Simulation summary

| Crystal | Symmetry | Theory | Remark | Result |
|---|---|---|---|---|
| LuBiO$_{3}$ | R3c | r²SCAN | - | computed band gap 3.47 eV |
| Cr$_{2}$O$_{2}$BrF | Pmm2 | r2SCAN+U+rVV10 | - | computed least direct gap 2.01 eV |
| YPt$_{2}$B | P6$_{2}$22 | r²SCAN | - | formation energy -1.10 eV per atom |
| Cr$_{5}$As$_{4}$ | I4/m | r²SCAN | metallic, and in good metals electrons carry most of the heat | bulk over shear modulus 1.27; longitudinal sound speed 4.51 km/s; transverse sound speed 2.80 km/s; mean sound speed 3.09 km/s; Debye temperature 359 K; minimum lattice thermal conductivity 0.86 W/(m K) |